First-principles data

- CaLiBi [P6₃/mmc]: SevenNet-0 (machine-learned potential) cell volume V 159.1 Å³, number of atoms in the cell 6
- lithium iron silicate [P4̄2m]: r²SCAN+U cell volume V 82.96 Å³, number of atoms in the cell 8
- Hf₂MoPtSi₂ [Pmn2₁]: DFT (r2SCAN) cell volume V (Z = 2) 196.0 Å³
- NiB₂ [Pmmn]: DFT (r2SCAN) cell volume V 47.44 Å³, number of formula units Z 2, volume per atom 7.907 Å³
- SrAl2Sn2 [I4/mmm]: DFT (r2SCAN) cell volume V 264.5 Å³, number of formula units Z 2
- Ti₃S₇ [P3̄]: r²SCAN+rVV10 cell volume V (20 atoms) 390.4 Å³, volume per atom 19.52 Å³
- NiV₂Br₆ [R3̄]: r²SCAN+rVV10 cell volume V (hexagonal axes) 662.6 Å³, number of formula units Z 3
- rock-salt gallium(III) nitride: DFT (PBEsol) cell volume V (Z = 4) 75.30 Å³, volume per atom 9.412 Å³
- Ca3CrO4 [Pmmm]: DFT (r2SCAN) cell volume V 104.7 Å³, number of atoms in the cell 8
- VW₃C₄ [Fmm2]: DFT (r2SCAN) cell volume V 325.7 Å³, number of atoms in the cell 32, volume per atom 10.18 Å³
- TbAlSn2O7 [P21/c]: r²SCAN+rVV10 cell volume V 568.9 Å³, number of atoms in the cell 44, volume per atom 12.93 Å³
- Tl2NiSiSe4 [I4/mcm]: r²SCAN+rVV10 cell volume V (32 atoms) 801.0 Å³